First-principles data

Crystal, Symmetry, System, Theory, max. long-lived d moment (PM state) [μB], Largest instantaneous d-shell magnetic moment [μB]
AgS8V4, I-4m2, "(001) slab, 14.4 Å thick film", PBEsol+DMFT, 1.461, 2.174